the learned potential PET-MAD, at its own relaxed structure and not DFT's gives orthorhombic lanthanum yttrium silicide (LaYSi₂) in Cmcm an equilibrium volume predicted by a machine-learned interatomic potential of 23.75 Å³ per atom, a formation energy ΔEf with structures relaxed and evaluated by a machine-learned interatomic potential of -0.821 eV atom⁻¹ and a ΔE_MLIP vs. competing phases (all phases MLIP-relaxed) of 43 meV atom⁻¹. DFT (r2SCAN) gives LaIrCuZn in R3m an imaginary part of the interband dielectric function at 3 eV of 12 and an imaginary part of the interband dielectric function at 5 eV of 5.5. r2SCAN+rVV10 predicts that InGaSb₂ (001) [zincblende (100)] deposited on ZnGa₂Te₄ (001) has a work of separation of 1.24 J/m^2, a smallest cross-interface atomic separation of 2.59 Å and an interface dipole potential step ΔV of -0.44 eV. DFT (r2SCAN) gives Ag2MgF4 in I4/mmm an avg. Bader charge (Ag) of 0.79 e, an avg. Bader charge (Mg) of 1.79 e and an avg. Bader charge (F) of -0.84 e. DFT (r2SCAN) gives orthorhombic Sr-Pt-Au compound Sr₃Pt₂Au in Cmmm an elastic stiffness C11 of 85.4 GPa, an elastic stiffness C12 of 39.4 GPa, an elastic stiffness C13 of 35.7 GPa, an elastic stiffness C22 of 88.0 GPa, an elastic stiffness C23 of 37.6 GPa and an elastic stiffness C33 of 91.3 GPa. DFT (r2SCAN) predicts that an In(Sn) center in cubic Zr-Au-Sn compound Zr₆AuSn in Pm3̄ (on 1 of 4 sublattice sites) has an a-axis lattice constant of 5.563 Å, an average distance from the impurity site to the 12 nearest atoms of 3.126 Å and a ΔV_atom/V_atom of 0.003 %. r2SCAN+rVV10 gives Na₂O (111) (antifluorite type) with an Au (111) overlayer (remark: this method failed a lab check: a work of adhesion's change between two substrates) a work of separation of 0.660 J/m^2, an adhesion energy Wad (capped at twice the metal's surface energy) of 0.658 J/m^2 and an angle of contact of 118 deg. r2SCAN+rVV10 predicts that YOF (0001) deposited on ScAl₃N₄ (010) [wurtzite (11-20)] has a work of separation of 0.90 J/m^2, a smallest cross-interface atomic separation of 1.77 Å and an interface dipole potential step ΔV of -0.88 eV. DFT (r2SCAN) gives orthorhombic ruthenium aluminum phosphide (Ru₄Al₃P) in Pmmm an unscreened free-carrier plasma energy ħω_p of 5.83 eV, a lowest principal unscreened plasma frequency of 5.12 eV, an energy of the lowest-lying plasmon of 1.58 eV, a width of the transparency window above the plasmon of 0.00 eV, a fraction of incident sunlight absorbed by an opaque specimen of 45 % and a VLT (10 nm film) of 39 %. rVV10 gives sulvanite Cu₃NbSe₄ a formation energy from the elements of -0.5 eV atom⁻¹. r2SCAN+DMFT at 600 K with J = 0.5 eV, paramagnetic predicts that orthorhombic chromium thorium nitride (CrTh₂N₃) in Immm (j: 0.5, double counting: following, bands: r2scan, kelvin: 600) has an Eg (DMFT, paramagnetic) of 0.0 eV, a maximum single-axis long-lived local moment of the paramagnetic phase from DMFT of 1.24 μ_B and a largest DMFT instantaneous local moment m_inst along the spin quantisation axis of 2.14 μ_B. DFT (r2SCAN) predicts that Mo4W5 in P-3m1 (on the lattice of Ta4W5) has a min. optical phonon freq. at Γ (imag. as negative) of 112.0 cm^-1. rev-vdW-DF2 gives rhombohedral MgSnSi₂O₆ in R3̄ (R3 site ordering, fraction of unlike pairs = 75%) a direction-averaged hole mass mh (harmonic mean) of 0.844 m₀ and an energy measured from that of the R3 ordering with an unlike-pair fraction of 100% of 14.12 meV atom⁻¹. DFT (r2SCAN) predicts that LaNiZnAl in R3m has an imaginary part of the interband dielectric function at 3 eV of 9.1 and an imaginary part of the interband dielectric function at 5 eV of 7.2. DFT-PBEsol gives RbBaAs in P63/mmc a B0 of 28 GPa. r2SCAN+rVV10 predicts that tetragonal rubidium yttrium telluride (RbYTe₄) in P4/nbm has an effective hole mass parallel to the ab plane of 0.26 m₀ and a m*h,∥c of 39 m₀. Meep, on r2SCAN+D4 predicts that rhombohedral gallium hafnium selenide (Ga₄HfSe₆) in R3̄m (gap: own, wavelength: 248, period: 100, width: 30, height: 150) has a WGP ER (λ = 248 nm) of 39.9 dB and an optical transmission through the wire-grid polarizer (WGP) at 248 nm of 41 %. r2SCAN+rVV10 gives orthorhombic cesium magnesium gold sulfide (CsMgAuS₂) in Cmme an electron effective mass mn* (density of states) of 0.43 m₀, an effective density of states for electrons at T = 300 K of 7.1e+18 cm^-3, an energy of the next conduction band above the lowest one of 0.52 eV, an effective hole mass of 0.57 m₀, a hole density-of-states effective mass of 1.6 m₀ and an effective valence band density of states (300 K) of 5.2e+19 cm^-3. r2SCAN+rVV10 gives monoclinic C₁₂H₁₄N₄O₄Zn in C2/c a formation energy from the elements of -0.3 eV atom⁻¹. DFT (r2SCAN) gives the (112̄0) surface plane of trigonal ScTiSbO₆ in P3̄1c (outermost layer 2 O, subsurface O) a mean in-plane tensile surface stress of 1.2 N/m. DD-RSH-CAM predicts that a Nb(W) center in rhombohedral yttrium tungsten oxide (Y₆WO₁₂) in R3̄ has a (+1/-1) charge transition level above the VBM of 1.68 eV and a (+1/-1) charge transition level below the CBM of 4.11 eV. DFT (r2SCAN) predicts that orthorhombic HfZr₂NiRh₂Al₃ in Amm2 has a real relative permittivity (n² − k²) at 633 nm of 6.3 and an imaginary part of the relative permittivity at 633 nm of 26. PBEsol+DMFT predicts that trigonal Co-Ni-Cu compound CoNi₃Cu₂ in P3m1 (+2.4% strain applied along the [112̄0] axis) has a calculated bandgap of 0.0 eV. r2SCAN+rVV10 gives amorphous Sn73Ga17In10 oxide (remark: a learned potential made the glass) a mass per unit volume of 6.306 g/cc, an E of 119.250 GPa, an average cation coordination number of 5.665, a mean bond distance of 2.054 Å and a ΔE_form of -1.769 eV atom⁻¹.